We ran r2SCAN on rhombohedral CaO6Pb2Ru [R-3, no. 148] and found that its magnetic moment is 0.20 μB per atom.
When monoclinic CrRhTe4 [P2/m, no. 10] is calculated with r2SCAN+rVV10, the magnetic moment is 0.00 μB per atom.